DFT results

* β-TeO3: a calculation of effective masses (r2SCAN on HSE06's structure, without spin-orbit coupling) average hole effective mass (r2SCAN) 3.61 m_0, electron density-of-states effective mass 0.58 m_0, lightest principal electron mass 0.46 m_0, maximum directional electron effective mass 0.68 m_0, CB to CB+1 separation ΔE at the CBM k-point 5.00 eV, hole DOS mass 9.33 m_0
* TlAsO3 in P-31m, trigonal: a calculation of effective masses (r2SCAN on HSE06's structure, without spin-orbit coupling) average hole effective mass (r2SCAN) 1.25 m_0, electron density-of-states effective mass 0.41 m_0, lightest principal electron mass 0.37 m_0, maximum directional electron effective mass 0.45 m_0, CB to CB+1 separation ΔE at the CBM k-point 2.24 eV, hole DOS mass 1.97 m_0